Within PBEsol, Lu2CuO4 (Cmce) is found to have a cell volume (28 atoms) of 324.1 Å³.

Mg3SnSeTe3 (R3m, rhombohedral) was studied in MACE-MPA-0 (machine-learned potential), where its cell volume (hexagonal axes) equals 647.7 Å³ and its number of atoms in the cell equals 24.

Within r²SCAN-L, Sc5CN4 (I4/m, tetragonal) is found to have a cell volume of 232.8 Å³ and a number of atoms in the cell of 20.

Within vdW-DF-cx, SnPtS4 (P2/m, monoclinic) is found to have a cell volume (Z = 1) of 122.1 Å³ and a volume per atom of 20.35 Å³.

Within r2SCAN, SrBi2O6 (P-31m, trigonal) is found to have a cell volume of 144.5 Å³ and a number of formula units Z of 1.

Within PBEsol, CoRu (R-3m) is found to have a cell volume (hexagonal axes, Z = 3) of 71.32 Å³.

Within r2SCAN, ZrNi2As2 (P-3m1, trigonal) is found to have a cell volume of 80.26 Å³ and a number of formula units Z of 1.

Sc32AlSb31 (Im-3m, cubic) was studied in r2SCAN, where its cell volume equals 3028 Å³, its number of atoms in the cell equals 128 and its volume per atom equals 23.66 Å³.

ordered Ge0.75Si0.25C (P3m1, trigonal) was studied in PBE+D3(BJ), where its cell volume equals 128.2 Å³ and its number of atoms in the cell equals 8.

Within PBEsol+SOC, LaB6 (Pm-3m) is found to have a cell volume of 70.43 Å³ and a number of atoms in the cell of 7.

PbSnO3 (Amm2) was studied in SevenNet-0 (machine-learned potential), where its cell volume equals 143.4 Å³ and its number of atoms in the cell equals 10.

Within r²SCAN+rVV10, Ag2MgSnS4 (I-4) is found to have a cell volume of 376.8 Å³, a number of atoms in the cell of 16 and a volume per atom of 23.55 Å³.